Q: What does r²SCAN give for a Ga-on-Hf substitution in amorphous Hf₃₃.₃₃O₆₆.₆₇ (mean over defect sites, Fermi level at the valence band maximum, referenced to α-Ga and hexagonal close-packed Hf) (remark: the same calculation in HSE06 failed its lab check; a learned potential made the glass)?
A: The ΔHf of the defect, charge state 0 is 7.35 eV, the ΔHf of the defect, charge state -1 is 7.74 eV, the ΔHf of the defect, charge state -2 is 12.06 eV and the ΔHf of the defect, charge state -3 is 15.17 eV.

Q: What does r²SCAN give for a Cd-on-Si substitution in amorphous Si₄₀N₄₀O₂₀ (averaged over sites, EF = E_VBM, μ_Cd from hcp Cd and μ_Si from elemental Si) (remark: the same calculation in HSE06 failed its lab check in oxides; a learned potential made the glass)?
A: The ΔHf of the defect, charge state 0 is 7.10 eV, the ΔHf of the defect, charge state -1 is 7.93 eV and the ΔHf of the defect, charge state -2 is 9.07 eV.